Computed values

Task: estimate the SevenNet-l3i5 (machine-learned potential) result for E-phase NiSiTi.
Answer: conventional cell volume (12 atoms) 158.6 Å³ and volume per atom 13.22 Å³

Q: What does r2SCAN meta-GGA give for Rb2LaClF4 (space group P4/mmm)?
A: The unit cell volume (8 atoms) is 171.9 Å³.

Task: estimate the r2SCAN meta-GGA result for YBi2O4I (space group P4/mmm).
Answer: volume of the conventional unit cell 148.2 Å³, number of formula units Z 1 and volume per atom 18.53 Å³

Task: estimate the DFT (PBEsol) result for Si$_4$TaTi (space group F222).
Answer: volume of the conventional unit cell 337.2 Å³, number of atoms in the cell 24 and volume per atom 14.05 Å³

Q: What does r2SCAN meta-GGA give for CoZnAl2 (space group P42/mnm)?
A: The conventional cell volume is 237.4 Å³ and the number of formula units Z is 4.

Task: estimate the r2SCAN meta-GGA result for Al$_3$Ni (space group P4$_2$/n).
Answer: cell volume (32 atoms) 452.8 Å³

Task: estimate the r2SCAN meta-GGA result for SSe$_2$Y$_2$ (space group Immm).
Answer: unit cell volume 279.1 Å³ and number of atoms in the cell 10

Q: What does r2SCAN meta-GGA give for Li2MgSi (space group R-3m)?
A: The unit cell volume (hexagonal axes, Z = 6) is 385.9 Å³ and the volume per atom is 16.08 Å³.

Q: What does r2SCAN meta-GGA give for Lu2ZnPtO6 (space group C2/m)?
A: The unit cell volume (Z = 2) is 234.5 Å³.

Task: estimate the r2SCAN meta-GGA result for N$_2$O$_4$ScSi$_2$Y (space group C2/c).
Answer: volume of the conventional unit cell 452.0 Å³, number of formula units Z 4 and volume per atom 11.30 Å³

Task: estimate the r2SCAN meta-GGA result for CaGeSc (space group Pnma).
Answer: cell volume 292.4 Å³, number of formula units Z 4 and volume per atom 24.37 Å³

Task: estimate the r2SCAN meta-GGA result for MgTe$_3$Zn$_2$ (space group Cc).
Answer: cell volume (Z = 4) 726.2 Å³

Task: estimate the DFT (PBEsol) result for Cd$_3$MgTe$_6$Zn$_2$ (space group P31m).
Answer: conventional cell volume 382.6 Å³ and number of atoms in the cell 12

Task: estimate the AM05 result for α-GeTe (space group R3m).
Answer: conventional cell volume (hexagonal axes, 6 atoms) 158.5 Å³

Q: What does MACE-MPA-0 (machine-learned potential) give for Ca$_3$SeSi (space group P3m1)?
A: The cell volume V (Z = 1) is 145.6 Å³.

Task: estimate the DFT (PBEsol) result for Ge$_5$P$_8$Si (space group Pm).
Answer: conventional cell volume 311.0 Å³ and number of formula units Z 1

Task: estimate the DFT (PBEsol) result for GeO$_4$Zr (space group P$\bar{4}$m2).
Answer: cell volume V (Z = 1) 63.31 Å³ and volume per atom 10.55 Å³

Task: estimate the DFT-LDA result for Ac2O2BrCl (space group P4mm).
Answer: volume of the unit cell 126.5 Å³ and number of formula units Z 1

Task: estimate the DFT (PBEsol) result for BaAlSiH (space group P3m1).
Answer: unit cell volume 81.69 Å³ and number of formula units Z 1

Q: What does DFT (PBEsol) give for HfPdSi (space group Pnma)?
A: The cell volume V is 188.8 Å³, the number of formula units Z is 4 and the volume per atom is 15.73 Å³.

Q: What does r2SCAN meta-GGA give for In$_2$MgO$_4$Si (space group Cm)?
A: The volume of the unit cell is 233.1 Å³ and the number of atoms in the cell is 16.

Task: estimate the optB88-vdW result for BaCd$_2$F$_6$ (space group Immm).
Answer: unit cell volume 280.7 Å³ and number of formula units Z 2

Q: What does r2SCAN meta-GGA give for GaGe$_2$In$_2$ScSe$_6$ (space group C2)?
A: The cell volume V is 582.4 Å³ and the number of atoms in the cell is 24.

Task: estimate the DFT (PBEsol) result for GeTi$_5$ (space group Cmmm).
Answer: cell volume V 191.1 Å³ and number of formula units Z 2

Q: What does DFT (PBE) give for InRuSn$_4$ (space group I4/mcm)?
A: The volume of the unit cell is 575.3 Å³ and the number of formula units Z is 4.

Task: estimate the r2SCAN+SOC result for Be2Cd2ZnHgS6 (space group Cm).
Answer: unit-cell volume (24 atoms) 493.5 Å³

Q: What does DFT (PBE) give for AlCo$_4$Si (space group P$\bar{6}$m2)?
A: The volume of the unit cell (6 atoms) is 67.07 Å³ and the volume per atom is 11.18 Å³.

Task: estimate the MACE-MPA-0+D3(BJ) (machine-learned potential) result for KGaSiO4 (space group P63).
Answer: unit cell volume 211.7 Å³ and number of atoms in the cell 14

Q: What does GFN1-xTB (tight binding) give for CGe$_3$Si$_{12}$ (space group Pm)?
A: The cell volume V (Z = 1) is 334.1 Å³ and the volume per atom is 20.88 Å³.

Q: What does DFT (PBE) give for N$_3$NbTa$_2$ (space group P$\bar{6}$2c)?
A: The unit cell volume (12 atoms) is 138.4 Å³.

Task: estimate the HSE06 hybrid DFT result for La$_2$O$_4$Zn (space group I4/mmm).
Answer: conventional cell volume 204.3 Å³, number of formula units Z 2 and volume per atom 14.59 Å³

Q: What does r2SCAN meta-GGA give for Ta5NbC3N3 (space group Amm2)?
A: The volume of the conventional unit cell is 283.3 Å³ and the number of formula units Z is 2.